Simulation summary

Q: What does r²SCAN+rVV10 give for cubic Br6K2Te?
A: The energy above hull is 23 meV/atom, the cohesive energy is 2.60 eV/atom, the density is 3.80 g/cm³ and the formation energy with spin-orbit coupling is -1.124 eV/atom.

Q: What does r2SCAN give for F6PdRbRh (Imma)?
A: The energy above hull is 12 meV/atom, the cohesive energy is 3.71 eV/atom and the density is 4.61 g/cm³.

Q: What does r²SCAN+rVV10 give for Br8NOs2 (P-1)?
A: The energy above hull is 1 meV/atom, the cohesive energy is 3.28 eV/atom, the density is 5.83 g/cm³ and the formation energy with spin-orbit coupling is -0.205 eV/atom.

Q: What does r2SCAN give for ordered Sr0.75Ca0.25ClF (P4mm)?
A: The energy above hull is 8 meV/atom, the cohesive energy is 4.93 eV/atom and the density is 3.77 g/cm³.